DFT results

Ti<sub>2</sub>WMoC<sub>4</sub> (C2/m) | r²SCAN | unit cell volume 163.5 Å³ | number of formula units Z 2 | volume per atom 10.22 Å³